Fe4Ni3Mn [Pmmm]; DFT-PBEsol (remark: doubtful); volume of the conventional unit cell 85.77 Å³; number of atoms in the cell 8
ordered La2GaSi2.5Ge0.5 [C2, #5]; DFT-PBEsol; cell volume V 518.8 Å³; number of atoms in the cell 24
GaInMg5Ca [C2/c, #15]; DFT-PBEsol (remark: doubtful: the k-mesh, or the interpolation on it, may be too coarse); conventional cell volume 744.4 Å³; number of atoms in the cell 32
AgSr2Si [Amm2, #38]; MACE-MPA-0 (machine-learned potential) (remark: doubtful: it relaxed to a cell whose proportions differ from the given one's by over 8%); conventional cell volume (8 atoms) 245.3 Å³; volume per atom 30.66 Å³
ZnMgO2 [C2/m, #12]; DFT-PBE; conventional cell volume 158.3 Å³; number of formula units Z 4; volume per atom 9.896 Å³
Y2NAs [P3m1, #156]; DFT-PBEsol; unit cell volume (Z = 1) 96.02 Å³
MgGeSn2O6 [R3, #146]; DFT (LDA); cell volume (hexagonal axes, 30 atoms) 357.1 Å³
Cu2Fe4Ti5Hf [I4/mmm, #139]; MACE-MPA-0 (machine-learned potential); cell volume 332.5 Å³; number of formula units Z 2
rutile ZnF2 [P42/mnm]; vdW-DF2; unit cell volume 75.60 Å³; number of atoms in the cell 6; volume per atom 12.60 Å³
CuNa2PS4 [I-4, #82]; DFT-PBEsol; conventional cell volume 327.0 Å³; number of formula units Z 2
Pd [Fm-3m]; DFT-PBE; conventional cell volume (4 atoms) 61.32 Å³
GaAlCuTi6 [P-6, #174]; r²SCAN+SOC; cell volume (Z = 1) 145.8 Å³
Be6Te5Se [Cm]; DFT-PBE; volume of the conventional unit cell (Z = 2) 522.8 Å³
AgCuAsO4 [I-4]; PET-OMat-S (machine-learned potential); cell volume V 199.4 Å³; number of atoms in the cell 14
Fe2Pd5Ni [I4/mmm, #139]; EAM (force field); cell volume 219.0 Å³; number of atoms in the cell 16; volume per atom 13.69 Å³
BaRuPtO6 [P312]; DFT-r2SCAN; volume of the conventional unit cell (9 atoms) 135.8 Å³; volume per atom 15.08 Å³
SnGe [P63/mmc]; DFT-r2SCAN; unit cell volume 96.97 Å³; number of formula units Z 2
Os3LuB2 [P6/mmm, #191]; DFT-PBE; unit cell volume (Z = 1) 79.86 Å³
Rh2Ru3Sc6 [Immm, #71]; PET-OMat-S (machine-learned potential); cell volume 395.5 Å³; number of formula units Z 2
beta-MoSi2; DFT-PBE; unit-cell volume 121.6 Å³; number of atoms in the cell 9; volume per atom 13.51 Å³
Cd2SnPbP3Bi [P1]; DFT-PBEsol; unit cell volume (8 atoms) 226.6 Å³
NiAs-type BiPt [P6_3/mmc, #194]; PET-OMat-S (machine-learned potential); cell volume V (4 atoms) 94.42 Å³
HfPbSrGeO6 [F-43m, #216]; DFT-r2SCAN; volume of the unit cell 497.2 Å³; number of formula units Z 4
KHF2 [Cmc21]; DFT-r2SCAN; unit cell volume (Z = 8) 431.0 Å³